DFT results

HSE06 hybrid DFT predicts that Bi3SbO7 in Cmcm (carriers: both) has an effective mass m* of electrons along the axis of smallest mass from the HSE06 hybrid functional of 1.15 m0, a largest principal electron effective mass (HSE06) of 5.07 m0, an assured conduction-band density of states effective mass at the HSE06 level of 1.74 m0, a Nv*K* (electrons, HSE06) of 2.2, an assured electron Fermi-surface complexity factor Nv*K* at the HSE06 level of 1.2 and a minimum vertical separation between the two lowest conduction bands near the CBM (HSE06) of 0.40 eV.
HSE06 hybrid DFT predicts that LiScW2O8 in C2/c (carriers: electrons) has an effective mass m* of electrons along the axis of smallest mass from the HSE06 hybrid functional of 2.12 m0, a largest principal electron effective mass (HSE06) of 6.16 m0, an assured conduction-band density of states effective mass at the HSE06 level of 4.23 m0, a Nv*K* (electrons, HSE06) of 1.5, an assured electron Fermi-surface complexity factor Nv*K* at the HSE06 level of 1.5 and a minimum vertical separation between the two lowest conduction bands near the CBM (HSE06) of 0.13 eV.